Calculated properties

| crystal | method | Δn at 589 nm (for hν < direct E_g) | real part of the refractive index at 589 nm (provided the direct gap exceeds the photon energy) |
|---|---|---|---|
| brownmillerite barium indate | r2SCAN with independent particles and HSE06's gap, at 589 nm | 0.094 | 2.06 |